Ga3AlO6 [#148], missing Al atom (v(Al))
functional: HSE
(2−/3−) defect level above the top of the valence band: 2.04 eV
(2−/3−) defect level below the bottom of the conduction band: 3.25 eV